Simulation summary

At the r²SCAN+U level, FeV2O6 (C2/m) shows a unit cell volume of 203.9 Å³, a number of formula units Z of 2 and a volume per atom of 11.33 Å³.
At the GGA-PBE level, K$_3$Na intermetallic (#225) shows a unit cell volume of 1003 Å³, a number of formula units Z of 4 and a volume per atom of 62.69 Å³.
At the MACE-MPA-0 (machine-learned potential) level, the gold palladium nickel silicide Au$_2$PdNiSi$_4$ (#6) shows a unit cell volume (8 atoms) of 121.0 Å³ and a volume per atom of 15.13 Å³.
At the HSE12s+SOC level, Li2ZrP2 (P-3m1) shows a unit cell volume of 84.37 Å³ and a number of atoms in the cell of 5.
According to PET-OMAD-S (machine-learned potential), In$_3$B$_5$P$_6$As$_2$ (#160) has a unit cell volume (hexagonal axes, 48 atoms) of 761.2 Å³.
At the r²SCAN+D3(BJ) level, the aluminum selenide Al$_2$Se$_3$ (#166) shows a unit cell volume (hexagonal axes, Z = 3) of 320.2 Å³ and a volume per atom of 21.35 Å³.
According to rev-vdW-DF2, the aluminum nitride AlN (#216) has a unit cell volume (Z = 4) of 84.86 Å³ and a volume per atom of 10.61 Å³.
According to r²SCAN+U, MoO2 (Pnma) has a unit cell volume of 428.8 Å³ and a number of atoms in the cell of 36.
According to r²SCAN, the lithium platinum cadmium germanide Li$_4$PtCdGe$_2$ (#160) has a unit cell volume (hexagonal axes) of 358.8 Å³, a number of atoms in the cell of 24 and a volume per atom of 14.95 Å³.
According to TPSS, the sodium aluminum fluoride Na$_3$AlF$_6$ (#139) has a unit cell volume of 294.8 Å³ and a number of atoms in the cell of 20.
At the rev-vdW-DF2 level, VCr$_5$Pd$_2$ intermetallic (#115) shows a unit cell volume (8 atoms) of 100.9 Å³.
According to PET-OMat-S (machine-learned potential), SrZnGa intermetallic (#44) has a unit cell volume of 291.5 Å³ and a number of atoms in the cell of 12.
At the r²SCAN level, KCu4As2 (R-3m) shows a unit cell volume (hexagonal axes, 21 atoms) of 374.4 Å³ and a volume per atom of 17.83 Å³.
At the PET-MAD-S 1.6 (machine-learned potential) level, the potassium sodium phosphide KNa$_2$P (#160) shows a unit cell volume (hexagonal axes) of 369.1 Å³ and a number of formula units Z of 3.
At the r²SCAN level, monoclinic NaOH shows a unit cell volume (6 atoms) of 62.82 Å³.
According to MS2, HgPb3Te4 (Pm-3m) has a unit cell volume (Z = 1) of 255.3 Å³.
At the BEEF-vdW level, Nb$_3$MoRu$_2$ intermetallic (#65) shows a unit cell volume (Z = 2) of 195.5 Å³.
According to HSE06, the yttrium phosphide YP (#225) has a unit cell volume (8 atoms) of 181.9 Å³.
According to GGA-PBEsol, TaNbAl$_4$ intermetallic (#3) has a unit cell volume of 293.3 Å³ and a number of formula units Z of 3.
At the r²SCAN level, Zr4SiC2As (P-6m2) shows a unit cell volume (Z = 1) of 131.0 Å³.
According to PET-MAD-S 1.6 (machine-learned potential), SnCd4SeTe4 (I4/mmm) has a unit cell volume (20 atoms) of 558.6 Å³.
At the r²SCAN+U+rVV10 level, V2W2O11 (C2/m) shows a unit cell volume (30 atoms) of 390.3 Å³.
At the PET-OMat-S (machine-learned potential) level, the copper bismuth telluride CuBiTe$_2$ (#160) shows a unit cell volume (hexagonal axes, Z = 3) of 400.7 Å³.
At the GGA-PBEsol level, Li$_2$MgPb intermetallic (#225) shows a unit cell volume (16 atoms) of 306.0 Å³.